Computed values

Within r2SCAN+rVV10, Ni5SnS2 (I4/mmm) is found to have a N(E_F) with SOC of 0.41 per eV per atom.
IrRuMgSb (F-43m, no. 216) was studied in r2SCAN, where its N(E_F) with SOC equals 0.33 per eV per atom.